First-principles data

r2SCAN run on MgTi4S8 (R-3m) finished: shear modulus = 37.6 GPa, elastic modulus (E) = 90.9 GPa, transverse contraction ratio = 0.21, density ρ = 3.13 g/cc, bulk modulus = 49.3 GPa, universal anisotropy = 1.2
r²SCAN+rVV10 run on PdAu2Si2Se6 (Pbam), temperature: 300 finished: maximum directional lattice thermal conductivity at 300 K from the Boltzmann transport equation with r2SCAN = 3.55 W/(m·K), isotopically pure average lattice thermal conductivity at 300 K (r2SCAN, BTE) = 2.13 W/(m·K), fractional four-phonon contribution to the inverse lifetime of heat-carrying phonons at 300 K from Boltzmann transport theory at the r2SCAN level = 16.4 %, cutoff MFP giving half of the total lattice thermal conductivity at 300 K by the BTE with the r2SCAN meta-GGA = 18.5 nm, κph,a (300 K, r2SCAN BTE) = 0.81 W/(m·K), lattice thermal conductivity along the b axis at 300 K (BTE, r2SCAN) = 1.83 W/(m·K)
r²SCAN+rVV10 run on amorphous Ge29Sb14Se57 (at.%) (remark: a learned potential made the glass) finished: density ρ = 4.81 g/cc
r2SCAN run on Nb4VMo (P-3m1) finished: width of the hyperbolic frequency range = 0.00 eV, average imaginary part of the interband relative permittivity (800–2500 nm) = 42
r²SCAN shifted to the HSE06 gap run on Cs2PdIrO4 (Amm2) finished: computed energy difference ΔE (absorption onset minus band gap) = 0.04 eV, absorption threshold for vertical transitions at α = 10 μm⁻¹ = 2.63 eV, 589 nm absorption coefficient due to k-conserving transitions = 0.00 per μm, theoretical maximum power conversion efficiency of a 0.5 μm thick solar cell from direct absorption = 9.7 %
r2SCAN run on CsN3S2O4 (P2_1/c) finished: hydrostatic pressure coefficient of the energy gap = -27.5 meV/GPa, computed dE_g/d ln V = 0.33 eV, computed dE_g^dir/d ln V = 0.17 eV, bulk modulus = 12.2 GPa
PBEsol run on Fe5CoPd4 (Cmmm) finished: computed Eg = 0.00 eV
PBEsol run on TiPdZn6 (C2/m) finished: mean atomic volume = 14.2 Å3/atom